First-principles data

At the r²SCAN+rVV10 level, TaVGe (space group P4/nmm) shows a unit cell volume of 90.23 Å³, a number of formula units Z of 2 and a volume per atom of 15.04 Å³.

According to WC, Ti6Ge2Pt (space group P-62m) has a volume of the conventional unit cell of 145.3 Å³ and a number of atoms in the cell of 9.